Y2Re4SiGeC2 (Amm2); PET-OMAD-S (machine-learned potential); cell volume V: 310.6 Å³; number of atoms in the cell: 20
Sb₂VFeO₆ (R3); PBEsol (remark: not the ground state); cell volume V (hexagonal axes, Z = 3): 370.2 Å³; volume per atom: 12.34 Å³
Zn₂HgMg₂Se₅ (R3m); r2SCAN; cell volume V (hexagonal axes): 762.8 Å³; number of formula units Z: 3; volume per atom: 25.43 Å³
Cs4CdSb2 (P63/mmc); PBE; cell volume V (Z = 2): 820.0 Å³
Al₂TiBi₃O₉ (P3̄m1); r2SCAN; cell volume V: 168.4 Å³; number of atoms in the cell: 15; volume per atom: 11.22 Å³
CdCaOSe (P6₃mc); MACE-MPA-0+D3(BJ) (machine-learned potential); cell volume V: 165.3 Å³; number of atoms in the cell: 8
potassium hexafluoroiodate (R3̄); PBEsol; cell volume V (hexagonal axes, 24 atoms): 395.0 Å³
GeS2 (P42/nmc); r²SCAN+rVV10; cell volume V (6 atoms): 132.8 Å³; volume per atom: 22.14 Å³
Zr2CoSi2 (Immm); PBEsol; cell volume V: 155.2 Å³; number of atoms in the cell: 10
MgWSiN4 (I-4); r2SCAN; cell volume V: 187.3 Å³; number of formula units Z: 2
GaAlIn₂S₄ (C2); r2SCAN; cell volume V: 397.1 Å³; number of formula units Z: 2
GaRh₂BaAs (I4mm); SevenNet-0 (machine-learned potential); cell volume V: 215.1 Å³; number of formula units Z: 2
ZrPd3 (I4/mmm); r²SCAN+SOC; cell volume V: 128.9 Å³; number of atoms in the cell: 8
Al₄PtPd (P4/mmm); r2SCAN; cell volume V: 102.8 Å³; number of atoms in the cell: 6; volume per atom: 17.14 Å³
Ge₂SSe (P2₁/c); LDA; cell volume V: 334.5 Å³; number of formula units Z: 4
Al₅Ni₂ (R3̄m); LDA; cell volume V (hexagonal axes, 21 atoms): 285.5 Å³
InP (P42/mnm); TPSS; cell volume V: 222.4 Å³; number of formula units Z: 4
bct silicon (I4/mmm); PET-OMat-S (machine-learned potential); cell volume V (8 atoms): 172.5 Å³
PtNi (R3̄m); PBE; cell volume V (hexagonal axes, Z = 3): 81.36 Å³
Pb4S3Se (P21/m); PET-OMat-S (machine-learned potential); cell volume V (16 atoms): 444.9 Å³
Ba3CuTc2O9 (C2/m); r2SCAN; cell volume V: 398.7 Å³; number of formula units Z: 2
PtPd₃Ge₂Si₂ (Pm); MACE-MPA-0 (machine-learned potential); cell volume V (8 atoms): 125.3 Å³; volume per atom: 15.66 Å³
Na2Mn3O4 (C2/c); PBE+U; cell volume V: 497.9 Å³; number of formula units Z: 4
Ti2WNiSi4 (Pm); PET-OMat-S (machine-learned potential); cell volume V: 111.6 Å³; number of atoms in the cell: 8